1. Ga₂AlN₂P in P3m1: r2SCAN unit-cell volume (Z = 1) 82.81 Å³, volume per atom 13.80 Å³
2. 3C-carborundum in F4̄3m: rVV10 unit cell volume (8 atoms) 84.80 Å³
3. YScO3 in P63/mmc: MACE-MPA-0 (machine-learned potential) conventional cell volume 138.6 Å³, number of atoms in the cell 10
4. WRuNi2Si5 in C2: r2SCAN cell volume V 255.5 Å³, number of atoms in the cell 18
5. Cu₆Al₇GeO₁₅(OH) in Pm: r2SCAN+U+rVV10 unit-cell volume 304.1 Å³, number of formula units Z 1, volume per atom 9.810 Å³
6. Nb4SnC2P in P-6m2: r2SCAN cell volume 118.4 Å³, number of atoms in the cell 8
7. potassium azide in R3̄m: r2SCAN volume of the conventional unit cell (hexagonal axes, Z = 3) 244.6 Å³
8. Na₃LuSi₂O₆(OH)₂ in C2/c: r2SCAN cell volume (Z = 4) 743.0 Å³